Simulation summary

When Ir₂CaSiGe (#107) is calculated with DFT-PBEsol, the unit cell volume (Z = 2) is 170.2 Å³ and the volume per atom is 17.02 Å³. We ran PET-OMAD-S (machine-learned potential) on L12 Pd₃Sc (#221) and found that its unit cell volume is 61.46 Å³, its number of atoms in the cell is 4 and its volume per atom is 15.36 Å³. We ran DFT-r2SCAN on Sm3Rh8Sn4 (Fm-3m) and found that its unit cell volume is 2234 Å³ and its number of formula units Z is 8. When Mo2Ni7 (C2/m) is calculated with DFT-PBEsol (remark: doubtful: it relaxed to a cell whose proportions differ from the given one's by over 8%), the unit cell volume (Z = 2) is 204.2 Å³. When WNi3 (P63/mmc) is calculated with SevenNet-0 (machine-learned potential), the unit cell volume is 95.10 Å³, the number of atoms in the cell is 8 and the volume per atom is 11.89 Å³. When ZrSHBr (#160) is calculated with rVV10, the unit cell volume (hexagonal axes) is 220.7 Å³, the number of formula units Z is 3 and the volume per atom is 18.39 Å³. We ran DFT-PBEsol on BiAg₃Se₄ (#25) and found that its unit cell volume (8 atoms) is 219.3 Å³. When Hg₃MgTe₄ (#121) is calculated with DFT-PBE, the unit cell volume is 586.4 Å³ and the number of formula units Z is 2. When CrAsO₄ (#109) is calculated with r²SCAN+U, the unit cell volume is 230.4 Å³, the number of atoms in the cell is 24 and the volume per atom is 9.600 Å³. We ran DFT-r2SCAN on Mg₅SSe₄ (#71) and found that its unit cell volume is 396.1 Å³, its number of atoms in the cell is 20 and its volume per atom is 19.81 Å³. When WHfRbCsB₂O₉ (#5) is calculated with DFT-r2SCAN, the unit cell volume (Z = 4) is 1096 Å³. We ran DFT-PBEsol on ScAgSO₅ (#15) and found that its unit cell volume (32 atoms) is 418.1 Å³. We ran rVV10 on Zr₄S₅SeTe₂ (#6) and found that its unit cell volume is 313.0 Å³ and its number of formula units Z is 1. We ran PET-OMat-S (machine-learned potential) on Zr3TiNb2Sn2Pb (Amm2) and found that its unit cell volume is 389.0 Å³ and its number of formula units Z is 2. When BaSb₂B₂O₇ (#155) is calculated with DFT-HSE06, the unit cell volume (hexagonal axes, Z = 3) is 498.3 Å³. When CdAu₂SiSe₃Te (#8) is calculated with DFT-HSE06, the unit cell volume (Z = 2) is 430.0 Å³ and the volume per atom is 26.88 Å³. When Ta₂KCsS₆ (#156) is calculated with r²SCAN+rVV10, the unit cell volume (10 atoms) is 262.7 Å³. When ZnLaFrTe₃ (#63) is calculated with r²SCAN+rVV10, the unit cell volume (Z = 4) is 938.4 Å³. We ran DFT-r2SCAN on ZrPdF₆ (#225) and found that its unit cell volume (Z = 4) is 581.8 Å³. When RbLaN₄H₈ (#15) is calculated with DFT-r2SCAN, the unit cell volume is 717.9 Å³ and the number of atoms in the cell is 56. We ran MACE-MPA-0 (machine-learned potential) on Al₃Cu₂ (#139) and found that its unit cell volume is 141.4 Å³, its number of formula units Z is 2 and its volume per atom is 14.14 Å³. We ran DFT-PBEsol on B2 AuY (Pm-3m) and found that its unit cell volume (2 atoms) is 44.64 Å³. We ran DFT-HSE06 on WScBaNaO₆ (#216) and found that its unit cell volume (40 atoms) is 521.3 Å³ and its volume per atom is 13.03 Å³. When V₄Ta₃ (#139) is calculated with MACE-MPA-0 (machine-learned potential), the unit cell volume (Z = 2) is 216.2 Å³ and the volume per atom is 15.44 Å³.